DFT results

We ran r²SCAN+U on BaGa2O(AsO4)2 (space group C2, #5) and found that its volume of the conventional unit cell (28 atoms) is 401.0 Å³.